Task: estimate the r²SCAN+rVV10 result for C6H4N6 in P21/c.
Answer: unit-cell volume 681.0 Å³ and number of formula units Z 4